Computed values

## Li2BaCl4 in I-42d
r2SCAN with spin–orbit coupling results
SOC-induced split-off energy of the valence band: 0.12 eV
energy separation of the spin-split valence bands: 0.00 meV
SOC-induced conduction-band spin splitting: 0.00 meV

## ordered Na2Se0.8S0.2 in I4/m
r2SCAN with spin–orbit coupling results
SOC-induced split-off energy of the valence band: 0.30 eV
energy separation of the spin-split valence bands: 0.00 meV
α (VB spin splitting): 0.00 eV Å
SOC-induced conduction-band spin splitting: 0.00 meV
spin-splitting parameter α of the conduction band: 0.00 eV Å

## BaSrMgSb2 in Cmc21
r2SCAN with spin–orbit coupling results
SOC-induced split-off energy of the valence band: 0.54 eV
energy separation of the spin-split valence bands: 30 meV
α (VB spin splitting): 0.47 eV Å
SOC-induced conduction-band spin splitting: 0.00 meV
spin-splitting parameter α of the conduction band: 0.11 eV Å